HgRh(SO4)2 [No. 2] by r2SCAN -> unit cell volume 162.5 Å³, number of atoms in the cell 12, volume per atom 13.54 Å³
CI5NS2 [P-1] by HSE06+D3 -> unit cell volume 727.7 Å³, number of formula units Z 2
2-manganese tetraphosphide [No. 2] by LDA -> unit cell volume (10 atoms) 139.5 Å³
α-phosphorus sesquisulfide by RPBE (remark: it relaxed far from the starting structure) -> unit cell volume 2667 Å³, number of formula units Z 8, volume per atom 47.62 Å³
HfNi2Te3 [No. 12] by r2SCAN+rVV10 -> unit cell volume (24 atoms) 547.2 Å³
Li2In2TaNb3N8 [No. 21] by PBEsol -> unit cell volume 338.6 Å³, number of formula units Z 2, volume per atom 10.58 Å³
HgAu2Se2 [No. 12] by r2SCAN+rVV10 -> unit cell volume (Z = 2) 246.9 Å³, volume per atom 24.69 Å³
Ca2Mn3As2O2 [No. 119] by HISS -> unit cell volume 312.5 Å³, number of formula units Z 2
Cu2InBSe4 [I-4] by r2SCANh -> unit cell volume 328.6 Å³, number of formula units Z 2, volume per atom 20.54 Å³
TaW6 [No. 69] by r2SCAN -> unit cell volume (Z = 4) 454.1 Å³
Mg2IrGa [No. 194] by r2SCAN -> unit cell volume (8 atoms) 139.0 Å³
Ca5Ge3 [No. 140] by r2SCAN -> unit cell volume 876.2 Å³, number of formula units Z 4, volume per atom 27.38 Å³